DFT results

monoclinic AgMo₃O₆(PO₄)₂ (space group P2₁/m, no. 11); r²SCAN+U; stiffness coefficient c46: -4.1 GPa
Y2ZrZn3 (space group P-3m1); DFT (r2SCAN); stiffness coefficient c11: 135 GPa; stiffness coefficient c12: 53.1 GPa; stiffness coefficient c13: 39.9 GPa; stiffness coefficient c33: 145 GPa; stiffness coefficient c44: 30.3 GPa; stiffness coefficient c14: 17.5 GPa
orthorhombic CoGa₂Al (space group Cmcm, no. 63); DFT (r2SCAN); stiffness coefficient c44: 62.8 GPa; stiffness coefficient c55: 101 GPa; stiffness coefficient c66: 72.9 GPa
orthorhombic Hf₂ZnB₂ (space group Cmmm, no. 65); DFT (r2SCAN); stiffness coefficient c44: 161 GPa; stiffness coefficient c55: 203 GPa; stiffness coefficient c66: 154 GPa
orthorhombic Li₂SnTeO₆ (space group Pnn2, no. 34); DFT (r2SCAN); stiffness coefficient c11: 144 GPa; stiffness coefficient c12: 41.3 GPa; stiffness coefficient c13: 73.0 GPa; stiffness coefficient c22: 271 GPa; stiffness coefficient c23: 93.7 GPa; stiffness coefficient c33: 214 GPa
NiPdSi2 (space group Pmc21); DFT (r2SCAN); stiffness coefficient c11: 202 GPa; stiffness coefficient c12: 150 GPa; stiffness coefficient c13: 151 GPa; stiffness coefficient c22: 259 GPa; stiffness coefficient c23: 107 GPa; stiffness coefficient c33: 278 GPa
tetragonal La₅PdSe₄ (space group I4/mmm, no. 139); r²SCAN+rVV10; stiffness coefficient c11: 110 GPa; stiffness coefficient c12: 73.6 GPa; stiffness coefficient c13: 35.6 GPa; stiffness coefficient c33: 149 GPa; stiffness coefficient c44: 20.9 GPa; stiffness coefficient c66: 72.0 GPa
orthorhombic CaZn₂WN₄ (space group Pmn2₁, no. 31); DFT (r2SCAN); stiffness coefficient c44: 38.3 GPa; stiffness coefficient c55: 60.1 GPa; stiffness coefficient c66: 61.9 GPa
monoclinic SrCr₂O₄ (space group P2₁/m, no. 11); r²SCAN+U; stiffness coefficient c44: 49.5 GPa; stiffness coefficient c55: 61.4 GPa; stiffness coefficient c66: 79.0 GPa; stiffness coefficient c15: -0.3 GPa; stiffness coefficient c25: -0.4 GPa; stiffness coefficient c35: -0.1 GPa
orthorhombic YVFe₁₁ (space group Imm2, no. 44); DFT (r2SCAN); stiffness coefficient c44: 66.2 GPa; stiffness coefficient c55: 74.5 GPa; stiffness coefficient c66: 84.4 GPa
tetragonal Nb₂CoRh (space group P4/mmm, no. 123); DFT (r2SCAN); stiffness coefficient c11: 274 GPa; stiffness coefficient c12: 129 GPa; stiffness coefficient c13: 190 GPa; stiffness coefficient c33: 304 GPa; stiffness coefficient c44: 96.5 GPa; stiffness coefficient c66: 34.2 GPa
NiCr(PO4)2 (space group P21/m); r²SCAN+U; stiffness coefficient c44: 66.4 GPa; stiffness coefficient c55: 48.5 GPa; stiffness coefficient c66: 51.7 GPa; stiffness coefficient c15: -10.1 GPa; stiffness coefficient c25: -11.3 GPa; stiffness coefficient c35: 0.3 GPa
triclinic NiV(BO₃)₂ (space group P1̄, no. 2); r²SCAN+U; stiffness coefficient c24: 30.5 GPa; stiffness coefficient c25: 2.3 GPa; stiffness coefficient c26: 20.3 GPa; stiffness coefficient c34: -1.5 GPa; stiffness coefficient c35: 1.2 GPa; stiffness coefficient c36: 1.8 GPa
triclinic RuGe₄P₄ (space group P1, no. 1); DFT (r2SCAN); stiffness coefficient c11: 196 GPa; stiffness coefficient c12: 60.2 GPa; stiffness coefficient c13: 79.9 GPa; stiffness coefficient c22: 237 GPa; stiffness coefficient c23: 46.2 GPa; stiffness coefficient c33: 211 GPa
hexagonal Hf₄InAsN₂ (space group P6̄m2, no. 187); DFT (r2SCAN); stiffness coefficient c11: 285 GPa; stiffness coefficient c12: 89.0 GPa; stiffness coefficient c13: 115 GPa; stiffness coefficient c33: 291 GPa; stiffness coefficient c44: 119 GPa
rhombohedral ZnNi₄O₈ (space group R3̄m, no. 166); r²SCAN+U; stiffness coefficient c11: 319 GPa; stiffness coefficient c12: 95.2 GPa; stiffness coefficient c13: 58.9 GPa; stiffness coefficient c33: 155 GPa; stiffness coefficient c44: 33.9 GPa; stiffness coefficient c14: -2.7 GPa
rhombohedral Sc₄CuAgGa₂ (space group R3̄m, no. 166); DFT (r2SCAN); stiffness coefficient c11: 164 GPa; stiffness coefficient c12: 59.5 GPa; stiffness coefficient c13: 48.2 GPa; stiffness coefficient c33: 173 GPa; stiffness coefficient c44: 42.3 GPa; stiffness coefficient c14: -14.0 GPa
hexagonal Ba₃MgIr₂O₉ (space group P6₃/mmc, no. 194); DFT (r2SCAN); stiffness coefficient c11: 208 GPa; stiffness coefficient c12: 76.8 GPa; stiffness coefficient c13: 69.9 GPa; stiffness coefficient c33: 246 GPa; stiffness coefficient c44: 44.4 GPa
monoclinic Sc₄SbPTe₂ (space group P2/m, no. 10); DFT (r2SCAN); stiffness coefficient c11: 134 GPa; stiffness coefficient c12: 40.3 GPa; stiffness coefficient c13: 49.4 GPa; stiffness coefficient c22: 135 GPa; stiffness coefficient c23: 48.7 GPa; stiffness coefficient c33: 122 GPa
orthorhombic La₅PdIn₂ (space group Pbam, no. 55); DFT (r2SCAN); stiffness coefficient c11: 30.0 GPa; stiffness coefficient c12: 36.2 GPa; stiffness coefficient c13: 39.2 GPa; stiffness coefficient c22: 76.1 GPa; stiffness coefficient c23: 37.7 GPa; stiffness coefficient c33: 79.2 GPa
orthorhombic YAuGa₂ (space group Cmcm, no. 63); DFT (r2SCAN); stiffness coefficient c44: 31.6 GPa; stiffness coefficient c55: 68.9 GPa; stiffness coefficient c66: 35.1 GPa
monoclinic PrPO₄ (space group P2₁/c, no. 14); DFT (r2SCAN); stiffness coefficient c46: -14.0 GPa
Sr2Au (space group Pnnm); DFT (r2SCAN); stiffness coefficient c11: 33.1 GPa; stiffness coefficient c12: 18.9 GPa; stiffness coefficient c13: 13.5 GPa; stiffness coefficient c22: 38.1 GPa; stiffness coefficient c23: 18.3 GPa; stiffness coefficient c33: 33.3 GPa
triclinic C₁₄H₂₂O₈P₂S₂ (space group P1̄, no. 2); r²SCAN+rVV10; stiffness coefficient c44: 6.4 GPa; stiffness coefficient c55: 6.7 GPa; stiffness coefficient c66: 10.6 GPa; stiffness coefficient c14: -0.5 GPa; stiffness coefficient c15: -0.9 GPa; stiffness coefficient c16: -1.7 GPa
Sc5AsSe5 (space group C2/m); DFT (r2SCAN); stiffness coefficient c44: 38.4 GPa; stiffness coefficient c55: 60.0 GPa; stiffness coefficient c66: 39.5 GPa; stiffness coefficient c15: -14.5 GPa; stiffness coefficient c25: 1.7 GPa; stiffness coefficient c35: 15.4 GPa
Fe3Pt4Cu2 (space group C2/m); DFT (r2SCAN); stiffness coefficient c11: 314 GPa; stiffness coefficient c12: 165 GPa; stiffness coefficient c13: 143 GPa; stiffness coefficient c22: 282 GPa; stiffness coefficient c23: 176 GPa; stiffness coefficient c33: 300 GPa
orthorhombic Ag₂GeTeS₂ (space group Imm2, no. 44); r²SCAN+rVV10; stiffness coefficient c44: 20.4 GPa; stiffness coefficient c55: 15.2 GPa; stiffness coefficient c66: 5.2 GPa
monoclinic PdP₄ (space group P2₁/c, no. 14); DFT (r2SCAN); stiffness coefficient c44: 48.7 GPa; stiffness coefficient c55: 51.1 GPa; stiffness coefficient c66: 27.1 GPa; stiffness coefficient c15: -13.6 GPa; stiffness coefficient c25: -4.8 GPa; stiffness coefficient c35: -19.4 GPa
BiCu3S3 (space group P212121); DFT (r2SCAN); stiffness coefficient c44: 23.6 GPa; stiffness coefficient c55: 23.9 GPa; stiffness coefficient c66: 12.0 GPa
Ca3Al2N4 (space group P21/c); DFT (r2SCAN); stiffness coefficient c46: -17.8 GPa
rhombohedral Ni₃AuSb₈ (space group R3̄, no. 148); DFT (r2SCAN); stiffness coefficient c15: 2.4 GPa
Tl2WO4 (space group P-3m1); DFT (r2SCAN) (remark: elastically unstable); stiffness coefficient c11: 29.3 GPa; stiffness coefficient c12: 30.3 GPa; stiffness coefficient c13: 21.4 GPa; stiffness coefficient c33: 46.1 GPa; stiffness coefficient c44: 1.9 GPa; stiffness coefficient c14: 9.2 GPa